Calculated properties

## LiSrAs (Pnma)
GW (G0W0@r²SCAN) results
theoretical electronic band gap: 2.1 eV

## rhombohedral LaAlO$_3$
HSE06 hybrid DFT results
theoretical electronic band gap: 5.3 eV
measured: band gap 5.6 eV (perovskite)